Calculated properties

DFT (PBE) predicts that Hf3ZrO8 in Pmm2, orthorhombic has a unit cell volume (12 atoms) of 252.2 Å³.
rev-vdW-DF2 predicts that SnPd2Li in Fm-3m, cubic has a unit cell volume of 250.5 Å³, a number of formula units Z of 4 and a volume per atom of 15.66 Å³.
DFT (r2SCAN) gives CdPbCs2Cl6 in P4/mmm, tetragonal a cell volume V of 328.6 Å³, a number of atoms in the cell of 10 and a volume per atom of 32.86 Å³.
vdW-DF3-opt2 predicts that BaSi2 in P4332 has a unit cell volume of 303.2 Å³ and a number of formula units Z of 4.
DFT (PBEsol) predicts that Be2Cd2SeTe3 in Amm2 has a cell volume V of 418.9 Å³, a number of formula units Z of 2 and a volume per atom of 26.18 Å³.
PBE+U predicts that Cr2Y2BaO7 in C2/m, monoclinic has a unit-cell volume (48 atoms) of 613.0 Å³.
PBEsol+D3 predicts that MgP4 in P21/c has a unit cell volume (10 atoms) of 190.0 Å³.
DFT (r2SCAN) gives BiPd2 in Cmc21, orthorhombic a volume of the conventional unit cell of 456.9 Å³ and a number of formula units Z of 8.
N12 gives HgCdMg2Se4 in Cm, monoclinic a conventional cell volume (16 atoms) of 436.0 Å³.
r2SCAN+rVV10 gives BiRbSiS4 in P21/c, monoclinic a cell volume V (Z = 4) of 733.6 Å³ and a volume per atom of 26.20 Å³.
MACE-MPA-0+D3(BJ) (machine-learned potential) gives Th2HfO3I6 in Cm, monoclinic a unit-cell volume (24 atoms) of 643.4 Å³.
DFT (PBE) gives ZrN in P63/mmc a unit cell volume (4 atoms) of 50.47 Å³.
AM05 predicts that Ru2Sc3Mg in P4/mmm, tetragonal has a volume of the unit cell of 110.8 Å³ and a number of atoms in the cell of 6.
r2SCAN+D3(BJ)-ATM predicts that SrTeO4 in Pbcn, orthorhombic has a unit cell volume (24 atoms) of 366.9 Å³.
DFT (r2SCAN) predicts that Pb4STe3 in R-3m, rhombohedral has a volume of the conventional unit cell (hexagonal axes, 24 atoms) of 783.2 Å³.
rev-vdW-DF2 gives LiCsSe in P4/nmm, tetragonal a unit-cell volume of 171.3 Å³, a number of atoms in the cell of 6 and a volume per atom of 28.55 Å³.
r2SCANh predicts that Be15CdTe8S8 in C2, monoclinic has a unit cell volume (64 atoms) of 1200 Å³.
DFT (r2SCAN) gives KCu4Sb2 in R-3m a unit cell volume (hexagonal axes, 21 atoms) of 433.6 Å³.
BEEF-vdW predicts that chalcopyrite FeCuS2 has a cell volume V of 297.1 Å³ and a number of atoms in the cell of 16.
WC gives CoPd5Ge3 in Amm2, orthorhombic a cell volume V (18 atoms) of 260.4 Å³.
DFT (PBEsol) gives fcc Pt a volume of the unit cell of 60.21 Å³ and a number of atoms in the cell of 4.
PET-OMat-S (machine-learned potential) gives MoSnGe2 in Pmc21, orthorhombic a volume of the conventional unit cell of 169.0 Å³ and a number of atoms in the cell of 8.
DFT (r2SCAN) predicts that Fe4Ni in Fmmm has a unit cell volume of 230.0 Å³ and a number of formula units Z of 4.
optB86b-vdW predicts that Ti2HfB6 in P6/mmm, hexagonal has a volume of the unit cell of 81.19 Å³, a number of formula units Z of 1 and a volume per atom of 9.021 Å³.
hybrid DFT (HSE06) predicts that MgTeO4 in P21/c, monoclinic has a unit cell volume of 133.2 Å³ and a number of atoms in the cell of 12.
DFT (PBEsol) predicts that Ag2ClBr in R-3m, rhombohedral has a unit cell volume (hexagonal axes, 12 atoms) of 257.8 Å³ and a volume per atom of 21.49 Å³.
r2SCAN+rVV10 gives wurtzite-derived Mg2PN3 a unit cell volume (Z = 4) of 257.5 Å³ and a volume per atom of 10.73 Å³.
PET-OMat-S (machine-learned potential) predicts that PbCu2O2 in C2/c, monoclinic has a unit cell volume (20 atoms) of 310.5 Å³.
DFT (PBEsol) gives In2AgAu in P3m1, trigonal (remark: doubtful: the cell's symmetry or starting geometry may have kept it from a lower structure) a unit cell volume (Z = 1) of 82.73 Å³ and a volume per atom of 20.68 Å³.
DFT (r2SCAN) gives Al4InN2As3 in R3m, rhombohedral a cell volume V (hexagonal axes) of 552.7 Å³ and a number of formula units Z of 3.
r2SCAN+rVV10 gives anti-CdI2-type Ti2O in P-3m1 a unit cell volume of 36.06 Å³, a number of atoms in the cell of 3 and a volume per atom of 12.02 Å³.
HSE06+D3 predicts that anti-CdCl2-type Cs2O in R-3m, rhombohedral has a conventional cell volume (hexagonal axes) of 276.2 Å³ and a number of formula units Z of 3.